DFT results

At the BEEF-vdW level, ZrVB4 [Immm] shows a cell volume of 109.8 Å³, a number of formula units Z of 2 and a volume per atom of 9.153 Å³.
At the DFT-PBEsol level, Al7InGa2As4Sb6 [Pm] shows a conventional cell volume of 541.0 Å³, a number of formula units Z of 1 and a volume per atom of 27.05 Å³.
According to DFT-PBEsol, Mg2Zn3S2Se3 [R3m] has a cell volume (hexagonal axes) of 673.5 Å³ and a number of formula units Z of 3.
At the HSE12s level, Y3Sc2Al2N7 [I4/mmm] shows a conventional cell volume (Z = 2) of 338.5 Å³.
At the r²SCAN+rVV10 level, CsKPaCl6 [P-31c] shows a unit-cell volume (Z = 2) of 623.7 Å³.
At the DFT-r2SCAN level, TiAl [P-3m1] shows a unit cell volume (Z = 2) of 66.63 Å³ and a volume per atom of 16.66 Å³.
At the DFT-r2SCAN level, Ba3P6N8O6 [P-3] shows a unit cell volume of 302.0 Å³ and a number of formula units Z of 1.
According to DFT (LDA), InPbTe [R-3m] has a volume of the conventional unit cell (hexagonal axes, Z = 6) of 638.4 Å³.